Q: What does r2SCAN give for Sr2CuN2 [I4/mmm]?
A: The cell volume (Z = 2) is 183.3 Å³.

Task: estimate the rev-vdW-DF2 result for ZrSe2I2 [P-1].
Answer: unit cell volume (10 atoms) 318.8 Å³

Q: What does MACE-MPA-0 (machine-learned potential) give for ThCr2Si2-type SrCo2Si2 [I4/mmm]?
A: The volume of the unit cell is 168.0 Å³, the number of atoms in the cell is 10 and the volume per atom is 16.80 Å³.

Task: estimate the PBE0 result for CdMoTeO6 [P-421m].
Answer: conventional cell volume 260.6 Å³ and number of atoms in the cell 18

Task: estimate the HSE06 result for Ag3BiTe4 [I4/mmm].
Answer: volume of the unit cell (16 atoms) 433.7 Å³

Task: estimate the PET-OMat-S (machine-learned potential) result for MoCoGaC [P-3m1].
Answer: volume of the conventional unit cell (8 atoms) 96.08 Å³

Task: estimate the r2SCAN result for CsVO3 [Pbcm].
Answer: volume of the unit cell (Z = 4) 388.4 Å³

Task: estimate the r2SCAN result for V2MnSi6 [C222].
Answer: unit cell volume (Z = 2) 217.8 Å³

Q: What does r2SCAN give for Ni9Al2Te [P4/mmm]?
A: The unit-cell volume is 138.7 Å³ and the number of atoms in the cell is 12.

Task: estimate the r2SCAN result for RbCdBiI6 [P312].
Answer: unit cell volume (Z = 1) 431.0 Å³ and volume per atom 47.89 Å³

Q: What does r2SCAN give for WMoSi3C5 [R3m]?
A: The unit cell volume (hexagonal axes) is 340.9 Å³ and the number of atoms in the cell is 30.

Task: estimate the r2SCAN result for Hf3B2 [P4/mbm].
Answer: cell volume (Z = 2) 145.4 Å³

Q: What does r²SCANh give for Li2CdSnTe4 [I-42m]?
A: The unit cell volume is 524.7 Å³, the number of atoms in the cell is 16 and the volume per atom is 32.80 Å³.

Task: estimate the r²SCAN+D4 result for HSF [I-4].
Answer: unit cell volume 350.6 Å³ and number of formula units Z 8

Task: estimate the SevenNet-l3i5 (machine-learned potential) result for Bi2Se [P-3m1].
Answer: volume of the conventional unit cell 389.0 Å³ and number of atoms in the cell 12

Q: What does r2SCAN give for Ge4As7N [R3]?
A: The volume of the conventional unit cell (hexagonal axes, 36 atoms) is 696.0 Å³ and the volume per atom is 19.33 Å³.